First-principles data

Na4Sn5O12 in P-1 was studied in HSE06 hybrid DFT, where its BTE-calculated κ<sub>latt</sub> in the direction of easiest heat flow at room temperature (DFT-HSE06) equals 1.93 W/m·K.
cubic double perovskite Ba<sub>2</sub>MgWO<sub>6</sub> (temperature: 300) was studied in HSE06 hybrid DFT, where its BTE-calculated κ<sub>latt</sub> in the direction of easiest heat flow at room temperature (DFT-HSE06) equals 6.59 W/m·K, its mean phonon thermal conductivity κ<sub>ph</sub> at room temperature for isotopically pure material (Boltzmann transport, HSE06) equals 6.64 W/m·K, its Γ<sub>4ph</sub>/Γ<sub>total</sub> of heat-carrying modes (300 K, BTE, HSE06) equals 7.0 %, its phonon mean-free-path at a normalised accumulated thermal conductivity of 0.5 at room temperature (Peierls–Boltzmann equation, HSE06) equals 29.9 nm, its phonon thermal conductivity along a at room temperature from the BTE with HSE06 force constants equals 6.59 W/m·K and its HSE06 phonon thermal conductivity in the b direction at room temperature from Boltzmann transport theory equals 6.59 W/m·K.
Within HSE06 hybrid DFT, CuGeAsTe in I2<sub>1</sub>2<sub>1</sub>2<sub>1</sub> (temperature: 300) is found to have a BTE-calculated κ<sub>latt</sub> in the direction of easiest heat flow at room temperature (DFT-HSE06) of 7.84 W/m·K, a mean phonon thermal conductivity κ<sub>ph</sub> at room temperature for isotopically pure material (Boltzmann transport, HSE06) of 7.48 W/m·K, a Γ<sub>4ph</sub>/Γ<sub>total</sub> of heat-carrying modes (300 K, BTE, HSE06) of 9.3 %, a phonon mean-free-path at a normalised accumulated thermal conductivity of 0.5 at room temperature (Peierls–Boltzmann equation, HSE06) of 107.5 nm, a phonon thermal conductivity along a at room temperature from the BTE with HSE06 force constants of 7.84 W/m·K and a HSE06 phonon thermal conductivity in the b direction at room temperature from Boltzmann transport theory of 7.27 W/m·K.
FeTiTe in F-43m (temperature: 300) was studied in HSE06 hybrid DFT, where its BTE-calculated κ<sub>latt</sub> in the direction of easiest heat flow at room temperature (DFT-HSE06) equals 27.51 W/m·K, its mean phonon thermal conductivity κ<sub>ph</sub> at room temperature for isotopically pure material (Boltzmann transport, HSE06) equals 29.32 W/m·K, its Γ<sub>4ph</sub>/Γ<sub>total</sub> of heat-carrying modes (300 K, BTE, HSE06) equals 2.5 %, its phonon mean-free-path at a normalised accumulated thermal conductivity of 0.5 at room temperature (Peierls–Boltzmann equation, HSE06) equals 69.5 nm, its phonon thermal conductivity along a at room temperature from the BTE with HSE06 force constants equals 27.51 W/m·K and its HSE06 phonon thermal conductivity in the b direction at room temperature from Boltzmann transport theory equals 27.51 W/m·K.